Computed values

Formula  Space group  Case  experimental value  Functional  Remark  Result
caesium graphite  P6/mmm  -  -  r²SCAN  -  shear modulus 68.1 GPa; Young's modulus 167 GPa; Poisson ratio 0.23; density 2.96 g/cm³; hydrostatic bulk modulus 46.8 GPa; universal anisotropy index 71
CuRhY₂  P4/mmm  -  -  r²SCAN  -  reflectance (450 nm) 41 %; reflectance (550 nm) 42 %; reflectance (633 nm) 55 %; reflectance (650 nm) 57 %
Al₃MoNb₂N₆  P3m1  Hᵢ (q = 0) defect, calculated in a cell of 48 atoms  -  HSE  doubtful: the cells may differ in a second way, such as a distortion that only some of them made, so their differences needn't come from the stated change  density of states within about 0.4 eV of the Fermi level 0.254 states/eV per atom
ScGaAl2N4  P4mm  at 6 GPa  -  MS0  -  volume 9.3 Å³/atom
2H-molybdenum(IV) selenide  P6₃/mmc  Se_{Mo} defect, under the most favorable growth conditions for the defect  -  r2SCAN+rVV10 with HSE06 band edges  further charges may be stable  formation energy with Fermi level at valence band top (charge +2) 3.37 eV; formation energy with Fermi level at valence band top (charge 0) 2.98 eV; formation energy with Fermi level at valence band top (charge -1) 3.73 eV; formation energy with Fermi level at valence band top (charge -2) 5.08 eV
Ag₂Pd₄Ba  I4/mmm  -  -  r²SCAN  -  electrons per atom (filled shells, Ba 5p) 5.9; band centre from the Fermi level (filled shells, Ba 5p) -12.80 eV; electrons per atom (filled shells, Pd 4d) 9.6; band centre from the Fermi level (filled shells, Pd 4d) -2.04 eV; electrons per atom (filled shells, Ag 4d) 9.8; band centre from the Fermi level (filled shells, Ag 4d) -4.38 eV
Zn₇CaO₈  P3m1  -  -  r²SCAN  signs depend on the cell's orientation  electrons' part of the Pockels coefficient (r33) 3.90 pm/V; electrons' part of the Pockels coefficient (r51) -1.02 pm/V; electrons' part of the Pockels coefficient (r13) -1.02 pm/V; electrons' part of the Pockels coefficient (r22) 0.41 pm/V
cubic barium zirconium oxide  Pm3̄m  shear strain of +4.5% between the [110] and [001] directions  unstrained BaZrO3 (Pm-3m): electronic permittivity = 4  GGA-PBEsol  -  lowest optical phonon at the zone centre (negative if imaginary) 67.35 cm⁻¹; mean electronic relative permittivity 4.944; long-wavelength refractive index (mean over directions) 2.224
Tb5Tl3  P63/mcm  -  -  r²SCAN  -  field gradient Vzz (Tl) 38.8 ×10²¹ V/m²; field gradient's asymmetry (Tl) 0.04
Bi₂Na₅K  P3m1  -  -  r2SCAN+rVV10 shifted to the HSE06 gap  -  refractive index at long wavelengths 3.18; electronic permittivity 10.1; refractive index at 589 nm 3.89; birefringence at long wavelengths 0.176; birefringence at 589 nm 0.416; onset of direct absorption at 1 per μm 0.43 eV
AlIn₂AsSe₃  Cm  electrons  -  HSE06 + spin-orbit coupling  -  highest power factor over relaxation time (with a coefficient of at least 100 microvolt per K, 600 K) 4.3 ×10¹⁰ W/(m K² s); highest power factor over relaxation time (with a coefficient of at least 100 microvolt per K, 900 K) 9.1 ×10¹⁰ W/(m K² s)
Y11Au4In9  Cmmm  -  -  r²SCAN  -  formation energy -0.76 eV/atom
AlMg₂AgSe₄  I4̄2m  -  -  r2SCAN+rVV10  -  bulk modulus 56 GPa
CuAg  P6₃/mmc  at the lattice parameters of SnCu  -  TM  -  calculated band gap 0.00 eV
Ni₃PtSi₂  P6̄m2  under an applied pressure of 3 GPa  -  r²SCAN  -  change in volume -1.337 %
ZnAu₃Ca₂  Pmm2  -  -  r²SCAN  -  nearest neighbours (Au–Zn) 2.54 Å; nearest neighbours (Au–Au) 2.75 Å; nearest neighbours (Ca–Au) 3.11 Å
Pd2Au8In  C2/m  -  -  r²SCAN  -  plasma frequency 6.99 eV; rms Fermi velocity 9.89 ×10⁵ m/s; resistivity times mean free path 10.3 ×10⁻¹⁶ Ω m²; lowest plasma frequency 6.73 eV; highest plasma frequency 7.16 eV; resistivity times mean free path along best axis 9.76 ×10⁻¹⁶ Ω m²
Ge3As2P  C2/m  -  -  r2SCAN+rVV10  -  formation energy -0.04 eV/atom
Ga₃Co₂Ti₃  P31m  Ga_{Ti} (q = 0) defect, calculated in a cell of 24 atoms  -  LDA  -  density of states within about 0.4 eV of the Fermi level 0.630 states/eV per atom
AgAu₈  I4/mmm  +1% [110] uniaxial strain  -  SCAN+rVV10  doubtful  density of states within about 0.2 eV of the Fermi level 0.247 states/eV per atom
Ti₃HfPb₄O₁₂  R3̄m  -  -  HSE  -  magnetic moment 0.00 μB/atom
Mg₃Cs₄Cl₁₀  I4/mmm  -  -  r2SCAN+rVV10  -  magnetic moment 0.00 μB/atom
double perovskite strontium nickel tungstate  I4/m  (1 0 1) face, top layer half a plane of Ni, then O  -  r2SCAN+U  -  moment within spheres of topmost atoms (Ni) 1.52 μB
titanite-type CaGe₂O₅  C2/c  Cu_{Ca} defect, site fraction 1/4  -  HSE  -  calculated gap between filled and empty levels 3.525 eV; net spin moment of the cell 1 μB; largest spin moment on one atom 0.773 μB